First-principles data

CaSb (P63/mmc), (0001) biaxial strain, ε = +3%
functional: WC
remark: doubtful: the k-mesh, or the interpolation on it, may be too coarse
cell volume per atom: 33 Å³/atom

Tl2Ge2O7 (Fd-3m)
functional: DFT-r2SCAN
cell volume per atom: 11 Å³/atom

Ca2ZnGa6 (C2/m), neutral Ga-on-Zn antisite, 36-atom cell
functional: DFT-r2SCAN
DOS within ~0.4 eV of EF: 0.309 states/eV per atom

BiZrTaO6 (P-31c), at 300 K
functional: DFT-r2SCAN
percentage ratio of third-order to harmonic forces under classical thermal sampling: 14
percentage contribution of four-phonon processes to the scattering of heat-carrying phonons: 21
100 × κC/(κP + κC): 40

Zr4RhAl (I422)
functional: DFT-r2SCAN
modulus of elasticity in shear: 30.0 GPa
Young's modulus: 83.0 GPa
Poisson's ratio: 0.39
crystal density: 6.78 g/cm³
modulus of hydrostatic compression: 121 GPa
A^U: 0.69

Hf3P2S3 (C2/m)
functional: r2SCAN+rVV10
enthalpy of formation: -1.4 eV atom⁻¹

ordered Mg1.5Zn4.5Ga (Immm)
functional: DFT-r2SCAN
electronic density of states at the Fermi level N(EF): 0.25 per eV per atom

EuIr2Si2 (I4/mmm)
functional: DFT-r2SCAN
remark: the magnetic order is undecided
maximum local magnetic moment: 6.68 μ_B
volume magnetization μ0M: 0.00 T
magnitude of the spin polarization at the Fermi level: 0.00 %
E(lowest non-FM order) − E(FM): -1 meV per magnetic atom

AgCuSb (F-43m)
functional: DFT-r2SCAN
Im ε_inter at ħω = 0.5 eV: 18
Im ε_inter at ħω = 0.75 eV: 25
Im ε_inter at ħω = 1 eV: 18
Im ε_inter at ħω = 1.25 eV: 6.6
Im ε_inter at ħω = 1.5 eV: 3.3
Im ε_inter at ħω = 2 eV: 1.3

Ge2La2NbTi (P-4m2)
functional: DFT-HSE06
calculated band gap: 0.0 eV

Fe2Si (P-62m)
functional: DFT-r2SCAN
CIELAB lightness: 81
CIELAB a*: 0.00
colour coordinate b*: 4
CIELAB chroma C*: 4

Al2LaPd5 (Immm)
functional: DFT-r2SCAN
ρλ along the worst axis: 20.4 ×10⁻¹⁶ Ω m²